First-principles data

formula  space group  method  refractive index at 589 nm for light polarized along b  refractive index n for 589 nm light polarised at 7° to the c axis  n (λ = 589 nm, E nearly ⊥ bc)
C10H8O6Zn  C2/c  r²SCAN+rVV10 shifted to the HSE06 gap  1.65  1.84  1.94